Task: estimate the DD-RSH-CAM result for an yttrium-on-strontium antisite defect in strontium yttrium oxide SrY2O4 (space group Pnma) (remark: further charges may be stable).
Answer: emission width at 300 K (hole capture at charge 0) 0.70 eV

Q: What does r2SCAN with HSE06 band edges give for an yttrium vacancy in yttrium zinc oxide Y2ZnO4 (space group C2/m) (Wyck. 4i, x/a = 0.11, y/b = 0, z/c = 0.45)?
A: The emission width at 300 K (electron capture at charge -2) is 0.65 eV.